Computed values

DFT (r2SCAN) predicts that KPt₃C₇N₇ (space group Ama2) has a theoretical density of 3.95 g/cm3, an E_hull (compound itself excluded from the hull) of 149 meV per atom and a cohesive energy per atom of 5.76 eV/atom.
DFT (r2SCAN) gives V3Mo3Ge2 (space group R32) a theoretical density of 8.64 g/cm3, a cohesive energy per atom of 5.19 eV/atom and an electronic DOS g(E_F) of 0.39 per eV per atom.
DFT (r2SCAN) gives Cs3Pb2F7 (space group Pnma) a theoretical density of 5.54 g/cm3, an E_hull (compound itself excluded from the hull) of 3 meV per atom and a cohesive energy per atom of 3.88 eV/atom.
DFT (r2SCAN) predicts that VLiO₂ (space group P6₃/mmc) has a theoretical density of 4.64 g/cm3, an E_hull (compound itself excluded from the hull) of -56 meV per atom and a cohesive energy per atom of 5.57 eV/atom. In experiments on VLiO2 (R-3m), the density is 4.4 g/cm³.